Within r²SCAN+rVV10 shifted to the HSE06 gap, Zn2AsBr in I-42d is found to have a refractive index at 589 nm (E ⊥ c) of 2.69 and a refractive index along the c axis at 589 nm of 2.77.
Within r²SCAN+U, La3Ni2O6 in I4/mmm (remark: may be too low, without LO-TO splitting) is found to have a maximum phonon wavenumber of 601 cm^-1.
Within r2SCAN, rhombohedral Sc<sub>4</sub>NiCu<sub>2</sub>Ga in No. 166 is found to have an unscreened plasma energy of the conduction electrons of 4.61 eV, a minimum principal-axis bare plasma energy ħω_p,min of 4.33 eV, an energy of the lowest plasmon mode of 13.54 eV, a solar absorptance α<sub>s</sub> (opaque) of 45 %, a daylight transmission at 10 nm thickness of 38 % and a spectral width of the hyperbolic regime of 0.00 eV.
Within HISS, tetragonal TiCoNi<sub>2</sub>Ge<sub>2</sub> in No. 99 is found to have a total magnetic moment per atom of 0.58 μB/atom.
triclinic LiSrLa<sub>7</sub>Co<sub>2</sub>O<sub>16</sub> in No. 1 was studied in r²SCAN+U, where its ΔE<sub>hull</sub> equals 22 meV per atom and its ρ equals 6.61 g/cc.
Within PBEsol, Li2BeSnS4 in I-4 (on the lattice of Li2BeSnSe4) is found to have a static dielectric constant ε<sub>0</sub> of 9.2.
tetragonal C<sub>9</sub>H<sub>20</sub>Br<sub>4</sub>ClN in No. 82 was studied in r²SCAN+rVV10 shifted to the HSE06 gap, where its refractive index at 589 nm (E ⊥ c) equals 1.79 and its refractive index along the c axis at 589 nm equals 1.82.
Within r2SCAN, Ba2Mg5Zn5 in Pmmm is found to have a small-sphere absorption in water over the 400–700 nm range of 17 μm²/μm³ and a small-sphere absorption in water over the 700–1350 nm range of 3.8 μm²/μm³.
Within r2SCAN, monoclinic Ti<sub>7</sub>Cr<sub>6</sub> in No. 12 is found to have a worst-axis ρ<sub>0λ</sub> of 63.5 ×10⁻¹⁶ Ω m².
GaAlN2 in R3m (-1% uniaxial strain along [11-20]) was studied in PBEsol, where its energy relative to the unstrained structure equals 1.055 meV per atom and its σ (uniaxial, tension positive) equals -3.028 GPa.
Within r2SCAN, orthorhombic Yb<sub>2</sub>BiO<sub>2</sub>(AsO<sub>4</sub>) in No. 36 is found to have a formation enthalpy of -2.25 eV/atom.
Within PBEsol+DMFT, the neutral point defect Mn<sub>Zn</sub> in cubic ZrMnZn<sub>4</sub> in No. 216 (supercell size: 24 atoms) is found to have a maximum PM-phase persistent d-shell moment of 2.854 μ_B and a largest instantaneous d-shell magnetic moment of 3.162 μ_B.
monoclinic Ba<sub>2</sub>Y(BO<sub>3</sub>)<sub>2</sub>Cl in No. 11 (T = 300 K) was studied in r2SCAN, where its κ<sub>L</sub> equals 1.3 W m⁻¹ K⁻¹, its monoisotopic lattice thermal conductivity equals 1.3 W m⁻¹ K⁻¹, its lattice thermal conductivity of a polycrystal with 100 nm grains equals 1.1 W m⁻¹ K⁻¹, its lattice heat diffusivity equals 0.71 mm²/s, its ρc_v equals 1.86 MJ/(m³ K) and its C<sub>v</sub>-weighted anharmonic phonon linewidth as % of frequency equals 3.9.
Sc2TiZn6 in P6/mmm was studied in HSE06 (remark: doubtful: it includes the strain energy of another functional's geometry), where its formation enthalpy equals -0.30 eV/atom.
LaFeNi3Cu in P-6m2 was studied in r2SCAN, where its cell volume per atom equals 14.7 Å³/atom.
Within HSE06, orthorhombic Lu<sub>4</sub>S<sub>3</sub>O<sub>4</sub> in No. 38 is found to have a calculated energy band gap of 2.89 eV.
Within r²SCAN+rVV10 with HSE06 band edges, the point defect C<sub>As</sub> in orthorhombic Ba<sub>2</sub>SrAs<sub>4</sub> in No. 43 (16b site (0.08, 0, 0.01), under growth conditions most favorable to the defect) is found to have an energy of formation for net charge +1 with the electron chemical potential at the VBM of 2.63 eV, an energy of formation for net charge 0 with the electron chemical potential at the VBM of 3.38 eV and an energy of formation for net charge -1 with the electron chemical potential at the VBM of 4.41 eV.
Within PBEsol, orthorhombic Pt<sub>2</sub>SiGe in No. 26 is found to have an electronic density of states near the Fermi level (within about 0.4 eV) of 0.251 states/eV per atom, a Hill-averaged shear modulus G<sub>H</sub> of 64.09 GPa, an E<sub>VRH</sub> of 171.6 GPa, a frequency of the highest optical mode at Γ in the computed cell of 382.6 cm^-1, a mixing energy relative to PtSi and PtGe in the Pnma structure of 14.23 meV per atom and a Poisson's ratio ν<sub>H</sub> in the Hill approximation of 0.339.
The point defect Pb<sub>Bi</sub> in monoclinic SrBi<sub>2</sub>O<sub>4</sub> in No. 12 (Wyckoff site 4i, x = 0.42, y = 0, z = 0.73) was studied in r²SCAN+rVV10 with HSE06 band edges, where its number of unpaired spins in charge state +1 equals 0.00, its number of unpaired spins in charge state 0 equals 1 and its number of unpaired spins in charge state -1 equals 0.00.
Within r2SCAN, orthorhombic Zn<sub>2</sub>AuInTe<sub>4</sub> in No. 31 is found to have a bulk modulus B<sub>0</sub> of 49 GPa.
Within r2SCAN, hexagonal MgCu<sub>2</sub>Zn<sub>9</sub> in No. 191 is found to have a number of 3d electrons per copper atom in filled states of 9.8, a copper 3d band centre (filled states only, Fermi level at zero) of -3.50 eV, a number of 3d electrons per zinc atom in filled states of 10 and a zinc 3d band centre (filled states only, Fermi level at zero) of -7.75 eV.
Within r2SCAN, monoclinic Li<sub>2</sub>Hg(HF<sub>2</sub>)F<sub>4</sub> in No. 12 is found to have a formation enthalpy of -2.13 eV/atom.
Within r2SCAN, triclinic Ca<sub>10</sub>(CO<sub>3</sub>)(PO<sub>4</sub>)<sub>6</sub> in No. 1 is found to have a cell volume per atom of 12.3 Å³/atom.
orthorhombic Ba<sub>2</sub>MnAs<sub>2</sub> in No. 72 was studied in r²SCAN+rVV10 shifted to the HSE06 gap, where its calculated excess of the optical onset over the energy gap equals 0.19 eV, its direct-transition absorption onset at α = 10 × 10⁴ cm⁻¹ equals 1.88 eV, its α at 589 nm (direct transitions only) equals 20 per μm and its ideal PCE at 0.5 μm absorber thickness (direct transitions only) equals 29.0 %.
Within HSE06, a (001)-oriented surface of tetragonal Sc<sub>2</sub>IrO<sub>6</sub> in No. 136 (film 4.7 angstroms in thickness) is found to have a calculated energy band gap of 0.00 eV.
CaRuFeP2 in I-4m2 was studied in PBEsol+DMFT, where its maximum PM-phase persistent d-shell moment equals 0.165 μ_B and its largest instantaneous d-shell magnetic moment equals 1.681 μ_B.
Within r²SCAN+D3, rock-salt rubidium chloride in No. 225 is found to have a shear modulus of a randomly oriented polycrystal of 8.62 GPa, an isotropic Young's modulus of 22.3 GPa, a Poisson's ratio (polycrystalline average) of 0.294, a C11 of 44.8 GPa, a C12 of 4.6 GPa and a C13 of 4.6 GPa. Measurements on it find a shear modulus of 7.61 GPa (rock salt, 298 K, Hill average from single-crystal stiffnesses, ultrasonic pulse), a Young's modulus of 19.73 GPa (NaCl structure, polycrystal, 298 K, Voigt-Reuss-Hill average of single-crystal constants, from single-crystal elastic constants), a Poisson's ratio of 0.298 (NaCl structure, polycrystal, 298 K, Voigt-Reuss-Hill average of single-crystal constants, from single-crystal elastic constants), a C11 of 36.24 GPa (cubic, single crystal, 300 K) and a C12 of 6.2 GPa (single crystal, 300 K).
Mg2CdSc3Ta3 in Fmm2 was studied in PET-OMat-S (machine-learned potential), where its bulk modulus B<sub>0</sub> equals 74 GPa.
Within r2SCAN, monoclinic Ba<sub>3</sub>Mg<sub>2</sub>In<sub>4</sub> in No. 12 is found to have an elastic constant C<sub>44</sub> of 20.6 GPa, an elastic constant C<sub>55</sub> of 10.6 GPa, an elastic constant C<sub>66</sub> of 21.3 GPa, an elastic constant C<sub>15</sub> of -1.4 GPa, an elastic constant C<sub>25</sub> of 1.1 GPa and an elastic constant C<sub>35</sub> of -4.6 GPa.
Within r²SCAN+rVV10, Ca6TeSe5 in C2/m is found to have a number of 5s electrons per tellurium atom in filled states of 1.8, an occupied Te 5s band centre relative to the VBM of -9.84 eV, a number of 5p electrons per tellurium atom in filled states of 5.4, an occupied Te 5p band centre relative to the VBM of -1.29 eV, a number of 4p electrons per selenium atom in filled states of 5.4 and an occupied Se 4p band centre relative to the VBM of -1.72 eV.
Within r2SCAN, orthorhombic Al<sub>5</sub>P<sub>3</sub>S<sub>3</sub> in No. 25 is found to have a main Raman peak position of 162 cm^-1, a percent area of the most intense Raman band of 45, an absolute Raman scattering efficiency of the strongest line of 460 ×10⁻⁹ per cm per sr, a Raman efficiency (total) of 1000 ×10⁻⁹ per cm per sr and a directionally averaged high-frequency permittivity of 5.76.
Within r²SCAN+rVV10 shifted to the HSE06 gap, monoclinic CdOsBr<sub>6</sub> in No. 12 is found to have a n(589 nm, E nearly ⊥ ac) of 2.34, a n(589 nm) at 54° from the a axis of 2.66 and a n(589 nm) at 33° from c of 3.30.